First-principles data

Q: What does r2SCAN give for CsAgMgTe2 (space group #119)?
A: The unit cell volume is 339.7 Å³ and the number of formula units Z is 2.

Task: estimate the HSE06 result for Aurivillius-phase barium bismuth niobate.
Answer: cell volume (28 atoms) 380.8 Å³

Task: estimate the HSE06 result for Pt3PdNi2Si6 (space group Pmm2).
Answer: unit cell volume (12 atoms) 160.3 Å³

Q: What does r2SCAN+rVV10 give for Pd3InSn (space group #12)?
A: The conventional cell volume (Z = 4) is 339.0 Å³.

Task: estimate the r2SCAN result for TbCo2As2 (space group #139).
Answer: unit cell volume 157.0 Å³ and number of formula units Z 2

Q: What does CHGNet 0.3.0 (machine-learned potential) give for Hg2Mn3O8 (space group #12)?
A: The cell volume V (26 atoms) is 325.2 Å³.

Task: estimate the HISS+SOC result for PbCd2Te3 (space group #9).
Answer: conventional cell volume (24 atoms) 909.3 Å³

Q: What does r2SCAN give for Fe3Co (space group P2/m)?
A: The volume of the conventional unit cell (Z = 1) is 45.88 Å³.

Task: estimate the r2SCAN result for Li6OF4 (space group Cmcm).
Answer: unit cell volume (Z = 4) 359.5 Å³

Q: What does PET-MAD-S 1.6 (machine-learned potential) give for ScWMo4 (space group #12)?
A: The conventional cell volume is 196.8 Å³, the number of atoms in the cell is 12 and the volume per atom is 16.40 Å³.

Task: estimate the r2SCAN result for Hg2TeO5 (space group Pna21).
Answer: unit cell volume 436.8 Å³ and number of atoms in the cell 32

Task: estimate the PET-MAD-S 1.6 (machine-learned potential) result for PdGeTe (space group #31).
Answer: cell volume (Z = 2) 130.8 Å³